Calculated properties

At the r²SCAN level, monoclinic BaZnB2O5 [C2] shows a hydrostatic piezoelectric coefficient of 1.3 pC/N, a least principal strain coefficient in a field along the polar axis of -3.6 pC/N, a largest piezoelectric shear coefficient of 10.9 pC/N and a largest coupling of a shear thickness vibration of 3.3 %.